Computed values

We ran HSE06 on Sc$_2$NaRb$_3$Cl$_9$ (#164) and found that its computed single-spin-channel band gap is 5.82 eV.
When amorphous Ge46Te54 oxide is calculated with r2SCAN+rVV10 (remark: a learned potential made the glass; this method failed its lab check; its conductivities tend to be low), the Allen-Feldman thermal conductivity at 600 K is 0.583 W/m·K.
When monoclinic Zr$_{5}$O$_{2}$N (#15) is calculated with r2SCAN, the unscreened plasma energy of the conduction electrons is 1.92 eV, the smallest eigenvalue of the unscreened plasma frequency tensor is 1.43 eV, the lowest bulk plasmon energy is 15.85 eV, the solar absorptance α$_{s}$ (opaque) is 49 %, the light transmittance τ$_{v}$ of a 10 nm layer is 28 % and the width of the hyperbolic region is 0.00 eV.
When tetragonal HfNiPd (#107) is calculated with r2SCAN, the K$_{0}$ is 170 GPa.
When a V$_{\mathrm{O}}^{×}$ center in orthorhombic TaO(AsO$_{4}$) (#62) (in the oxygen-rich limit) is calculated with r2SCAN, the defect formation energy is 2.27 eV.
When ScAuGe (F-43m) (+1.6% uniaxial strain along [111]) is calculated with LDA, the strain-induced change in total energy is 2.456 meV atom⁻¹ and the stress along the uniaxial loading direction (positive for tension) is 2.566 GPa.
We ran r2SCAN on monoclinic Ti$_{4}$Nb$_{2}$Zn$_{3}$C$_{3}$ (#15) and found that its DOS at E$_{F}$ is 0.46 per eV per atom.
We ran r2SCAN+U on trigonal CaMgCoF$_{6}$ (#163) and found that its K$_{0}$ is 83 GPa.
We ran PET-OMat-S (machine-learned potential) on rhombohedral Sr$_{2}$AuZn (#160) and found that its minimum optical phonon frequency ω$_{min}$ at the Γ point (imaginary modes negative) is 67.85 1/cm.
When hexagonal Y$_{5}$NiPb$_{3}$ (#193) is calculated with r2SCAN, the DOS at E$_{F}$ is 0.74 per eV per atom.
We ran PET-OMat-S+D3(BJ) (machine-learned potential) on tetragonal Ba$_{3}$PtO$_{4}$ (#139) ((001) in-plane biaxial strain of +1%, no out-of-plane cell relaxation) and found that its strain-induced change in total energy is 3.468 meV atom⁻¹ and its avg. in-plane stress (+ = tension) is 2.932 GPa.
We ran r2SCAN+rVV10 on orthorhombic CuSbS$_{2}$(001) on top of yellow TlI(111) and found that its W$_{sep}$ is 0.341 J m-2, its smallest cross-interface atomic separation is 2.64 angstrom and its interface dipole barrier is 0.169 eV.
When RbPbPO4 (P21/m) is calculated with r2SCAN, the occupation n_4p per Rb atom is 6.0, the Rb 4p-band center vs. VBM (occupied states) is -8.79 eV, the occupation n_6s per Pb atom is 1.8, the Pb 6s-band center vs. VBM (occupied states) is -5.17 eV, the occupation n_6p per Pb atom is 1.0 and the Pb 6p-band center vs. VBM (occupied states) is -2.84 eV.
We ran r2SCAN on orthorhombic Zr$_{2}$O(AsO$_{4}$)$_{2}$ (#64) (T/K = 300) and found that its frequency at 50% cumulative lattice thermal conductivity for 100 nm grains is 85 1/cm and its frequency at 90% cumulative lattice thermal conductivity for 100 nm grains is 285 1/cm.
When the (100) surface of CaAg2GeS4 (I222) (16.9 Å film) is calculated with BEEF-vdW, the surface ionisation energy is 5.50 eV.
We ran HSE06 on Ag3MnF7 (P4/mnc) and found that its computed bandgap energy is 2.51 eV.
We ran r2SCAN + spin-orbit coupling on hole carriers in orthorhombic C$_{8}$H$_{6}$CdCl$_{2}$N$_{4}$ (#63) and found that its Seebeck coefficient S at T = 300 K and doping concentration 1e+18 cm⁻³ is 689 uV/K, its Seebeck coefficient S at T = 300 K and doping concentration 1e+19 cm⁻³ is 490 uV/K, its Seebeck coefficient S at T = 300 K and doping concentration 1e+20 cm⁻³ is 293 uV/K and its Seebeck coefficient S at T = 300 K and doping concentration 1e+21 cm⁻³ is 99 uV/K.
We ran r2SCAN+rVV10 on monoclinic RbBiMgTe$_{3}$ (#11) and found that its hole eff. mass (b direction) is 0.32 m₀, its hole band mass in a direction inclined at 5° to [100] is 1.4 m₀ and its hole effective mass m$_{h}$* at 5° from the (001) normal is 14 m₀.
We ran HSE06 + spin-orbit coupling on the junction between Si and Ge$_{0.625}$Si$_{0.375}$ (substrate: Si$_{0.25}$Ge$_{0.75}$(001)) and found that its CBO (Ge0.625Si0.375 relative to Si) is 0.559 eV, its VBO (Si relative to Ge0.625Si0.375) is -0.318 eV, its computed band gap E$_{g}$ of Si is 0.627 eV and its computed band gap E$_{g}$ of Ge0.625Si0.375 is 0.869 eV.
When tetragonal Rb$_{4}$OBr$_{2}$ (#139) is calculated with HSE06 + spin-orbit coupling, the undoped a-axis Seebeck coefficient at 900 K is -322 uV/K and the intrinsic S$_{cc}$(900 K) is -1001 uV/K.
When tetragonal Ba$_{2}$Sb$_{4}$SiS$_{10}$ (#135) is calculated with r2SCAN+rVV10 shifted to the HSE06 gap, the refractive index for 589 nm light polarised normal to the c axis is 2.92 and the refractive index n$_{c}$ at 589 nm is 3.07.
We ran HSE06 on cubic Mn$_{2}$Pt$_{2}$O$_{7}$ (#227) and found that its computed bandgap energy is 0.00 eV.
We ran r2SCAN+rVV10 on Li2PaSe3 (Immm) and found that its electron effective mass along [001] is 1.9 m₀, its electron mass parallel to the a-axis is 3.0 m₀ and its conduction-band effective mass along b is 8.1 m₀.
When interstitial H diffusion in bulk 2H-WSe$_{2}$ (q=+1) is calculated with RPA+ on HSE06's orbitals (remark: this method missed its lab check), the migration energy within the (0 0 1) plane is 1.02 eV.
When Mn2Al5 (C2/m) is calculated with r2SCAN, the volume is 14.5 Å³/atom.
We ran HSE06 on Ba3SrFe2O9 (P-3m1) and found that its computed minimum direct band gap is 1.65 eV.
We ran r2SCAN+rVV10 with HSE06 band edges on wurtzite-stannite Cu$_{2}$CdSiS$_{4}$(010) on top of tetragonal PrSF(001) (remark: 4f levels left out) and found that its VBO (Cu$_{2}$CdSiS$_{4}$ relative to PrSF) is 1.05 eV and its CBO (Cu$_{2}$CdSiS$_{4}$ relative to PrSF) is 1.33 eV.
When MgCdAgCu (F222) is calculated with PBEsol, the computed bandgap energy is 0.00 eV.
We ran r2SCAN on AgCdGaTe3 (Cm) and found that its fixed-lattice dE_CBM/dT at 300 K is -0.10 meV/K, its fixed-lattice zero-point renormalisation of the conduction band edge is -11 meV and its electron–phonon renormalisation of the conduction band minimum at 300 K with fixed lattice parameters is -36 meV.
When Ni$_2$FeScC (#123) is calculated with r2SCAN, the lightness in the CIE L*a*b* color space is 73, the CIE a* is 1, the CIE 1976 b* coordinate is 5 and the C*$_{ab}$ is 5.
We ran r2SCAN on orthorhombic AuF$_{4}$ (#43) and found that its VB1–VB2 splitting in the spin channel of the VBM is 0.09 eV.
We ran PBEsol on NbSi4C5 (P3m1) (remark: without LO-TO splitting) and found that its highest Γ-point phonon frequency is 857 1/cm.